{"formula": "YAuSe2", "sg": "R-3m, no. 166", "xc": "r2SCAN+rVV10", "volume of the conventional unit cell (hexagonal axes) [Å³]": 357.1, "number of atoms in the cell": 12}
{"formula": "Ag2BeSiO4", "sg": "C2221", "xc": "r²SCAN", "volume of the conventional unit cell [Å³]": 362.2, "number of formula units Z": 4}
{"formula": "ZnAlBS4", "sg": "I-4, no. 82", "xc": "r2SCAN+rVV10", "volume of the conventional unit cell [Å³]": 259.0, "number of formula units Z": 2, "volume per atom [Å³]": 18.50}
{"formula": "RhCu3Ga3", "sg": "P63/m", "xc": "PET-MAD-S 1.6 (machine-learned potential)", "volume of the conventional unit cell (14 atoms) [Å³]": 183.1}
{"formula": "SrGaSiH", "sg": "P3m1, no. 156", "xc": "GGA-PBEsol", "volume of the conventional unit cell [Å³]": 73.08, "number of atoms in the cell": 4}
{"formula": "LiNa2CuTe2", "sg": "P-6m2, no. 187", "xc": "GGA-PBEsol", "volume of the conventional unit cell [Å³]": 142.4, "number of atoms in the cell": 6, "volume per atom [Å³]": 23.74}
{"formula": "SbGaPAs", "sg": "R3m", "xc": "GGA-PBE", "volume of the conventional unit cell (hexagonal axes, 12 atoms) [Å³]": 341.8}
{"formula": "RbKFe2F6", "sg": "P4/mmm, no. 123", "xc": "PBE+U", "volume of the conventional unit cell [Å³]": 149.4, "number of formula units Z": 1, "volume per atom [Å³]": 14.94}
{"formula": "Pr2Ti3O8Cl2", "sg": "Pbcn, no. 60", "xc": "r²SCAN", "volume of the conventional unit cell (Z = 4) [Å³]": 874.8}
{"formula": "Ag2Cu4Ta2TeSe7", "sg": "Cm, no. 8", "xc": "r2SCAN+rVV10", "volume of the conventional unit cell [Å³]": 786.9, "number of formula units Z": 2, "volume per atom [Å³]": 24.59}
{"formula": "half-Heusler VFeSb", "xc": "r²SCAN", "volume of the conventional unit cell [Å³]": 190.5, "number of formula units Z": 4, "volume per atom [Å³]": 15.87}
{"formula": "KLiO", "sg": "Cmce, no. 64", "xc": "optB86b-vdW", "volume of the conventional unit cell [Å³]": 350.2, "number of atoms in the cell": 24, "volume per atom [Å³]": 14.59}
{"formula": "NaAgIn2Se4", "sg": "Aem2, no. 39", "xc": "PET-MAD-S 1.6 (machine-learned potential)", "volume of the conventional unit cell [Å³]": 939.1, "number of formula units Z": 4}
{"formula": "PtCu6", "sg": "R-3, no. 148", "xc": "PET-OMat-S (machine-learned potential)", "volume of the conventional unit cell (hexagonal axes, 21 atoms) [Å³]": 261.5, "volume per atom [Å³]": 12.45}
{"formula": "La2Zn5Sn3", "sg": "P-4m2, no. 115", "xc": "r2SCAN+SOC", "volume of the conventional unit cell [Å³]": 227.9, "number of atoms in the cell": 10}
{"formula": "Hf4WRu", "sg": "P4/mmm", "xc": "GGA-PBEsol", "volume of the conventional unit cell (6 atoms) [Å³]": 111.0}